With r2SCAN+rVV10, we obtain for SnPo (Fm-3m) a computed band gap of 0.00 eV.
Calculations on YHf₃Ru₄ (R-3m) with r2SCAN yield a shear modulus of 90.8 GPa, a Young's modulus of 234 GPa, a Poisson ratio of 0.29, a density of 12.2 g/cm³, a hydrostatic bulk modulus of 182 GPa and a universal anisotropy index of 0.42.
Calculations on Ta₄W₅ (P-3m1) with HSE06 yield a density of states within about 0.2 eV of the Fermi level of 0.589 states/eV per atom.
Calculations on SrSbTeO₆ (P-31c) with r2SCAN yield a distance to the next valence band of its spin of 0.00 eV.
With PBEsol, we obtain for Ru₅Ir₂Ni (R-3m) (cell parameters taken from Ru₅Co₂Ni) a density of states within about 0.2 eV of the Fermi level of 1.294 states/eV per atom.
With r2SCAN+rVV10, we obtain for Ga₅As₃Se₃ (Pmm2) (temperature: 600 K) a lattice thermal conductivity of 4.4 W/(m K), an isotopically pure lattice thermal conductivity of 4.5 W/(m K), a lattice thermal conductivity in 100 nm grains of 3.0 W/(m K), a lattice thermal diffusivity of 2.6 mm²/s, an isochoric heat capacity of 1.72 MJ/(m³ K) and a heat capacity weighted anharmonic linewidth percent of frequency of 1.8.
With r2SCAN, we obtain for Mg₄Rh₂CuAu (R-3m) a mean Bader basin volume (Mg) of 5.3 Å³, a mean Bader basin volume (Rh) of 26.8 Å³, a mean Bader basin volume (Cu) of 20.5 Å³ and a mean Bader basin volume (Au) of 27.3 Å³.
Calculations on ErNiGa4 (Cmcm) with r2SCAN yield a reflectance (450 nm) of 60 %, a reflectance (550 nm) of 60 %, a reflectance (633 nm) of 61 % and a reflectance (650 nm) of 62 %.
With r2SCAN+U, we obtain for CuTi₂O₂(PO₄)₂ (P2₁/c) a mean Bader basin volume (Cu) of 9.2 Å³, a mean Bader basin volume (Ti) of 7.1 Å³, a mean Bader basin volume (P) of 2.7 Å³ and a mean Bader basin volume (O) of 14.1 Å³.
With r2SCAN+SOC, we obtain for CaScAu₄Al₂ (R-3m) a density of states within about 0.4 eV of the Fermi level of 0.376 states/eV per atom.
Calculations on a (110)-oriented surface of SrCaAg (C2/m) (8.1 Å thin film) with PBEsol yield a mean distance to the nearest neighbour of 3.044 Å, a distance between the film's outermost nuclei of 7.049 Å and a shortest distance between two atoms of 2.885 Å.
With r2SCAN, we obtain for BaSrF2 (R-3m) a plasma frequency of 1.34 eV, a rms Fermi velocity of 3.16 ×10⁵ m/s, a resistivity times mean free path of 94.2 ×10⁻¹⁶ Ω m², a lowest plasma frequency of 1.04 eV, a highest plasma frequency of 1.47 eV and a resistivity times mean free path along best axis of 81.5 ×10⁻¹⁶ Ω m².